DFT results

| Compound | Symmetry | Case | Functional | Result |
|---|---|---|---|---|
| GaAlCu2Se4 | I-4 | - | r²SCAN | direction-averaged hole mass mh (harmonic mean) 0.346 m_0; median of the energy distribution of optical transitions 5.031 eV |
| AsTeCl | P63mc | - | PBEsol+D3(BJ) | direction-averaged hole mass mh (harmonic mean) 0.670 m_0 |
| NaIBr2 | R-3m | - | GGA-PBEsol | direction-averaged hole mass mh (harmonic mean) 1.393 m_0; elastic stiffness c11 11.28 GPa; elastic stiffness c12 7.66 GPa; elastic stiffness c13 12.69 GPa; elastic stiffness c33 52.18 GPa |
| kyanite (Al2SiO5) | P-1 | uniaxial strain ε = +3% along [010] | r²SCAN | direction-averaged hole mass mh (harmonic mean) 2.892 m_0; strain energy Es 8.048 meV/atom; uniaxial stress σ (positive in tension) 9.575 GPa |
| Hf3S5Se | R3 | - | r²SCAN+D3(BJ) | direction-averaged hole mass mh (harmonic mean) 0.755 m_0 |
| Pb3O4 | Pbam | +1% uniaxial strain along [100] | r²SCAN+rVV10 | direction-averaged hole mass mh (harmonic mean) 0.475 m_0; strain energy Es 0.357 meV/atom; uniaxial stress σ (positive in tension) 0.626 GPa |